First-principles data

inverse Heusler Fe2NiGa, double counting: fixed, kelvin: 600
functional: PBEsol+DMFT at 600 K with a fixed double counting
magnetic ions' share of the states at the poorer edge of the gap by DMFT, taken as 0 if there is no gap or a wide band sets it: 0.0 %
mean lasting moment of the Fe atoms by DMFT: 1.9 μB

triclinic CoVO3 [P-1], double counting: fixed, kelvin: 600
functional: PBEsol+DMFT at 600 K with a fixed double counting
magnetic ions' share of the states at the poorer edge of the gap by DMFT, taken as 0 if there is no gap or a wide band sets it: 0.0 %

tetragonal LaMnCuGe2 [I-4m2], double counting: fixed, kelvin: 600
functional: PBEsol+DMFT at 600 K with a fixed double counting
magnetic ions' share of the states at the poorer edge of the gap by DMFT, taken as 0 if there is no gap or a wide band sets it: 0.0 %

NbVSe4 [P-6m2], j: 0.3, double counting: fixed, kelvin: 600
functional: PBEsol+DMFT at 600 K with J = 0.3 eV and a fixed double counting
magnetic ions' share of the states at the poorer edge of the gap by DMFT, taken as 0 if there is no gap or a wide band sets it: 0.0 %